First-principles data

With HSE06, we obtain for the (101) orthorhombic BaCaO2 surface [Pnma] (terminated by Ba over O and Ba, from the bulk band edges) a conduction band minimum below the vacuum level of -1.16 eV.
Calculations on the (011) surface of Ba2BiAlS5 [Pnma] (ending in BaS over BiS2, from the bulk band edges) with HSE06 yield a conduction band minimum below the vacuum level of 2.08 eV.
Calculations on the (100) monoclinic Cd2Zn3SSe4 surface [C2] (9.1 Å thick layer) with r2SCAN+D4 yield a conduction band minimum below the vacuum level of 4.25 eV.
With r2SCAN, we obtain for the (11-20) rhombohedral Pb4GeTe5 surface [R-3m] (4.5 Å thick layer) a conduction band minimum below the vacuum level of 3.60 eV.
Calculations on the (100) surface of CsAc2F7 [Cmmm] (7.8 Å film) with PBEsol yield a conduction band minimum below the vacuum level of 1.64 eV.
With HSE06, we obtain for the (110) Ruddlesden-Popper dibarium stannate surface [I4/mmm] (terminated by half a layer of O over Ba2SnO2, from the bulk band edges) a conduction band minimum below the vacuum level of 2.19 eV.
Calculations on the (010) thortveitite-type manganese(II) diarsenate surface (terminated by Mn over 2 O, from the bulk band edges) with r2SCAN+U yield a conduction band minimum below the vacuum level of 3.81 eV.
Calculations on the (01-12) rhombohedral Ca3MoO6 surface [R-3] (terminated by CaO2 over Ca, from the bulk band edges) with HSE06 yield a conduction band minimum below the vacuum level of 1.56 eV.
With SG4, we obtain for the (010) orthorhombic copper germanium sulphide surface [Imm2] (5.5 Å thick layer) a conduction band minimum below the vacuum level of 4.67 eV.
With HSE06, we obtain for the (101) surface of KSmF4 [Pnma] (ending in F over half a plane of F, K, half a plane of F and Sm, from the bulk band edges) (remark: 4f levels left out) a conduction band minimum below the vacuum level of -0.22 eV.
Calculations on the (100) tetragonal Rb2HgGeSe4 surface [I-4] (15.5 Å thick layer) with r2SCAN yield a conduction band minimum below the vacuum level of 3.80 eV.
Calculations on the (110) surface of half-Heusler TiNiGe [F-43m] (9.9 Å film) with HSE06 yield a conduction band minimum below the vacuum level of 4.00 eV.
With HSE06, we obtain for the (01-12) rhombohedral Co3InSnS2 surface [R-3m] (terminated by S over 2 Co, from the bulk band edges) a conduction band minimum below the vacuum level of 4.98 eV.
Calculations on the (010) triclinic La5Mo2O12 surface [P1] (terminated by O (out of 4 O) over LaMo2O4, from the bulk band edges) with r2SCAN+U yield a conduction band minimum below the vacuum level of 3.91 eV.
With LDA, we obtain for a two-dimensional crystal of BiSbS3 a conduction band minimum below the vacuum level of 5.47 eV.
With HSE06, we obtain for the (100) orthorhombic tellurium(IV) fluoride surface [P2_12_12_1] (terminated by F over F and TeF, from the bulk band edges) a conduction band minimum below the vacuum level of 2.90 eV.